V4CrMnO12 (space group P1) | r²SCAN+U | B/G 2.10 | speed of longitudinal sound waves 5.70 km s⁻¹ | transverse speed of sound 3.08 km s⁻¹ | average elastic wave velocity vm 3.43 km s⁻¹ | Debye temperature TD 430 K | lower limit of lattice thermal conductivity 1.2 W/(m K)
Nd2TeO6 (space group P2_12_12_1) | DFT (r2SCAN) | B/G 2.25 | speed of longitudinal sound waves 5.60 km s⁻¹ | transverse speed of sound 2.96 km s⁻¹ | average elastic wave velocity vm 3.31 km s⁻¹ | Debye temperature TD 404 K | lower limit of lattice thermal conductivity 1.1 W/(m K)
Pt2PdNiO6 (space group Cmmm) | r²SCAN+U | B/G 3.20 | speed of longitudinal sound waves 5.63 km s⁻¹ | transverse speed of sound 2.64 km s⁻¹ | average elastic wave velocity vm 2.98 km s⁻¹ | Debye temperature TD 397 K | lower limit of lattice thermal conductivity 1.2 W/(m K)
ordered Ta0.25Nb0.75S2 (space group R-3m) | r²SCAN+rVV10 (remark: metallic, and in good metals electrons carry most of the heat) | B/G 1.81 | speed of longitudinal sound waves 4.03 km s⁻¹ | transverse speed of sound 2.27 km s⁻¹ | average elastic wave velocity vm 2.53 km s⁻¹ | Debye temperature TD 278 K | lower limit of lattice thermal conductivity 0.65 W/(m K)
Zn4Sr3 (space group Immm) | DFT (r2SCAN) (remark: metallic, and in good metals electrons carry most of the heat) | B/G 2.86 | speed of longitudinal sound waves 3.15 km s⁻¹ | transverse speed of sound 1.54 km s⁻¹ | average elastic wave velocity vm 1.73 km s⁻¹ | Debye temperature TD 168 K | lower limit of lattice thermal conductivity 0.37 W/(m K)
Sn2In3Ba2 (space group C2/m) | DFT (r2SCAN) (remark: metallic, and in good metals electrons carry most of the heat) | B/G 1.74 | speed of longitudinal sound waves 3.19 km s⁻¹ | transverse speed of sound 1.82 km s⁻¹ | average elastic wave velocity vm 2.02 km s⁻¹ | Debye temperature TD 189 K | lower limit of lattice thermal conductivity 0.37 W/(m K)
Fe8Mo3Ti (space group P3m1) | DFT (r2SCAN) (remark: metallic, and in good metals electrons carry most of the heat) | B/G 1.76 | speed of longitudinal sound waves 6.23 km s⁻¹ | transverse speed of sound 3.55 km s⁻¹ | average elastic wave velocity vm 3.94 km s⁻¹ | Debye temperature TD 498 K | lower limit of lattice thermal conductivity 1.3 W/(m K)